DFT results

When Pd6InTe2 in P-62m is calculated with r2SCAN, the ε″ (interband, 3 eV) is 10 and the ε″ (interband, 5 eV) is 4.8. When La₂Rh₂AuSi₃ in Amm2, #38 is calculated with r2SCAN, the ε″ (interband, 0.5 eV) is 51, the ε″ (interband, 0.75 eV) is 24, the ε″ (interband, 1 eV) is 21, the ε″ (interband, 1.25 eV) is 23, the ε″ (interband, 1.5 eV) is 18 and the ε″ (interband, 2 eV) is 13. When La3Pd8Zn3 in C2/m is calculated with r2SCAN, the ε″ (interband, 0.5 eV) is 60, the ε″ (interband, 0.75 eV) is 46, the ε″ (interband, 1 eV) is 35, the ε″ (interband, 1.25 eV) is 25, the ε″ (interband, 1.5 eV) is 20 and the ε″ (interband, 2 eV) is 17. When La₂PdGe in Amm2, #38 is calculated with r2SCAN, the ε″ (interband, 0.5 eV) is 43, the ε″ (interband, 0.75 eV) is 44, the ε″ (interband, 1 eV) is 32, the ε″ (interband, 1.25 eV) is 30, the ε″ (interband, 1.5 eV) is 22 and the ε″ (interband, 2 eV) is 15.